Computed values

formula  symmetry  case  experiment  method  remark  result
cotunnite HfO₂  -  ε_biax = +2.4% in the (001) plane, all other strains zero  unstrained HfO2 (phase not stated): electronic permittivity = 4 (from refractive index squared), refractive index = 1.95 (infrared)  r2SCAN meta-GGA  -  lowest zone-centre optic mode frequency (negative when imaginary) 75.61 cm⁻¹; mean clamped-ion dielectric constant 5.326; directionally averaged long-wavelength refractive index 2.308
SrNiP2  Cmcm  -  -  r2SCAN meta-GGA  -  Sr-site Vzz -0.82 ×10²¹ V/m²; quadrupole asymmetry parameter for strontium 0.79; magnitude of the Sr quadrupole coupling constant 6.07 MHz; maximum strontium nuclear quadrupole resonance (NQR) frequency 0.958 MHz; Ni-site Vzz -2.09 ×10²¹ V/m²; quadrupole asymmetry parameter for nickel 0.18
LaAsS₃  Pna2₁  (100) face, S termination above S, from the bulk band edges  -  r2SCAN meta-GGA  -  surface electron affinity 4.21 eV
MgSn₅Te₆  C2/m  -  -  r²SCAN+rVV10  -  E_hull 20 meV per atom; cohesive energy per atom 3.24 eV/atom; ρ 6.20 g cm⁻³; ΔEf with SOC -0.375 eV/atom
Tl₂SrInI₆  R3  -  -  r²SCAN+rVV10 shifted to the HSE06 gap  -  index of refraction at 589 nm for light polarized perpendicular to the c-axis 2.27; refractive index nc at 589 nm 2.35
RhAuBi₄  P4/mmm  -  -  r²SCAN+rVV10  metallic, and in good metals electrons carry most of the heat  B/G 3.70; speed of sound (longitudinal) 3.14 km s⁻¹; transverse elastic wave velocity vt 1.40 km s⁻¹; average sound velocity 1.58 km s⁻¹; Debye temperature θD 158 K; minimal lattice thermal conductivity (k_min) 0.37 W/m-K
YGa₃  Pm-3m  -  -  PET-OMAD-S (machine-learned potential)  -  average volume per atom 18.6 Å3/atom
Li₅Pt₂H₉  I4/mcm  negative charge carriers (e⁻)  -  HSE06 + SOC  -  Seebeck coefficient S at T = 300 K and doping concentration 1e+18 cm⁻³ -386 μV/K; Seebeck coefficient S at T = 300 K and doping concentration 1e+19 cm⁻³ -196 μV/K; Seebeck coefficient S at T = 300 K and doping concentration 1e+20 cm⁻³ -59 μV/K
Pnma Ni2Si(100) on P63mc CdS(11-20)  -  -  -  r²SCAN+rVV10  this method failed a lab check: work of separation  interfacial work of separation 1.68 J/m2
YCu₂B₂C  I4/mmm  -  -  r2SCAN meta-GGA  -  resistivity × MFP, worst axis 18.8 ×10⁻¹⁶ Ω m²
CaMg₂Ga₂  I4/mmm  -  -  r2SCAN meta-GGA  -  shortest Ga–Ga bond length 2.44 Å; Mg–Ga nearest-neighbor distance 2.79 Å; Ca–Ga nearest-neighbor distance 3.31 Å
Mg₃ZnS₄  P-43m  -  -  r2SCAN meta-GGA  -  conduction-band density of states effective mass 0.27 m0; valence-band DOS effective mass 4.55 m0; smallest splitting between the lowest and next conduction bands near the conduction band minimum 0.52 eV; m*e along the lightest axis 0.27 m0; electron effective mass in the heaviest direction 0.27 m0; energy of the lowest opposite-spin conduction state above the conduction band minimum 0.00 eV
Cr₂NiB₂  Immm  T = 600 K  -  r2SCAN meta-GGA  -  median heat-carrier MFP 27 nm; median speed of heat-carrying phonons 4.6 km s⁻¹; median relaxation time τ of the heat carriers 5.1 ps
SrSn3S4  R3  -  -  r²SCANh  -  magnetic moment per atom 0.00 μB/atom
Ti₃FeB₇  Cmcm  -  -  r2SCAN meta-GGA  -  optical absorption per unit volume of a small spherical particle in water between 400 and 700 nm 13 μm²/μm³; optical absorption per unit volume of a small spherical particle in water between 700 and 1350 nm 5.3 μm²/μm³
Pb₂NdAl₃O₈  Pn-3m  T = 300 K  -  r2SCAN meta-GGA  -  median heat-carrier MFP 2.6 nm; median speed of heat-carrying phonons 1.6 km s⁻¹; median relaxation time τ of the heat carriers 2.2 ps